Simulation summary

- MgGeSe2 in R-3m: DFT-HSE06 theoretical direct gap E_g^dir 1.54 eV, theoretical band gap including spin-orbit coupling 1.20 eV
- RhNaS2 in R-3m: PET-OMat-S (machine-learned potential) G_Hill 33.64 GPa, Young's modulus E in the Hill approximation 86.28 GPa, elastic constant C11 153.1 GPa, elastic constant C12 49.16 GPa, elastic constant C13 38.90 GPa, elastic constant C33 74.57 GPa
- Ru2CaBaGe2 in P4mm: DFT-r2SCAN second-order elastic constant C11 137 GPa, second-order elastic constant C12 41.7 GPa, second-order elastic constant C13 25.8 GPa, second-order elastic constant C33 33.1 GPa, second-order elastic constant C44 19.7 GPa, second-order elastic constant C66 65.0 GPa
- Pt2Y in Fd-3m: DFT-r2SCAN number of electrons in occupied 4d states per Y atom 2.1, centroid of the occupied Y 4d PDOS (E_F = 0) -3.14 eV, number of electrons in occupied 5d states per Pt atom 8.9, centroid of the occupied Pt 5d PDOS (E_F = 0) -3.68 eV
- IrPdTeO6 in P-31c: DFT-r2SCAN mean Bader charge on palladium atoms 1.23 e, mean Bader charge on iridium atoms 1.80 e, mean Bader charge on tellurium atoms 3.24 e, mean Bader charge on oxygen atoms -1.04 e
- Y4PdSe2S in P2/m: DFT-r2SCAN number of electrons in occupied 3p states per S atom 4.7, centroid of the occupied S 3p PDOS (E_F = 0) -5.19 eV
- Cu2MgSnSe4 in Pmn21: DFT-r2SCAN a-axis hole mass m_h,a 0.42 m0, m_h* along c 1.9 m0, hole effective mass along b 2.5 m0
- Ga2MgGeN4 in I-42m: DFT-r2SCAN maximum phonon frequency 787 cm-1, maximum longitudinal phonon frequency at the Gamma point 787 cm-1, average phonon frequency 434 cm-1, Θ_D from the first moment of the phonon DOS 833 K, width of the widest forbidden frequency range between phonon bands 129 cm-1, zero-point vibrational energy (ZPVE) 80.8 meV per atom
- Ag4Sr2Sb3As in P-4m2: r2SCAN+rVV10 number of electrons in occupied 4d states per Ag atom 9.8, centroid of the occupied Ag 4d PDOS (E_F = 0) -5.06 eV, number of electrons in occupied 5s states per Sb atom 1.7, centroid of the occupied Sb 5s PDOS (E_F = 0) -9.52 eV, number of electrons in occupied 5p states per Sb atom 4.2, centroid of the occupied Sb 5p PDOS (E_F = 0) -2.78 eV
- ZrMgO3 in R3c, (11-20) facet: DFT-r2SCAN surface electron affinity χ from a semilocal functional 2.11 eV, VBM depth below vacuum (semi-local functional) 7.42 eV
- Ga2AgSc in Fm-3m: MS-PBEl average volume per atom 17.8 Å³ per atom
- Hf2PbO6 in Pbcn: DFT-r2SCAN net magnetic moment μ 0.00 μ_B/atom
- GeSi3O8 in P3221, point defect V_O, 6c position, (x, y, z) = (0.21, 0.64, 0.8), growth chemical potentials minimizing the defect's E_form: r2SCAN with HSE06 band edges (remark: further charges may be stable) E_f(q = +2, E_F = E_VBM) -2.88 eV, E_f(q = +1, E_F = E_VBM) 0.97 eV, E_f(q = 0, E_F = E_VBM) 2.89 eV
- Ca4SeTe3 in Cmmm: DFT-HSE06 theoretical band gap 2.36 eV
- CaSr2BN3 in P4/mmm, point defect H_i: r2SCAN with HSE06 band edges (remark: further charges may be stable) ε(+1/−1) − E_v 1.65 eV, E_c − ε(+1/−1) 0.05 eV
- AlInBa in C2/m: DFT-r2SCAN magnitude of the In quadrupole coupling constant 48.5 MHz, highest NQR transition frequency for In 7.62 MHz, V_zz(Al) -0.71 ×10²¹ V/m², asymmetry parameter of the electric field gradient at Al 0.42, magnitude of the Al quadrupole coupling constant 2.51 MHz, highest NQR transition frequency for Al 0.730 MHz